Calculated properties

Crystal  Functional  Cohesive energy [eV per atom]  experiment
C-type lanthanum(III) oxide  DFT-r2SCAN  6.96  La2O3 (P-3m1): cohesive energy 6.98 eV per atom (atomization enthalpy at 298 K, from measured heats, thermochemical cycle)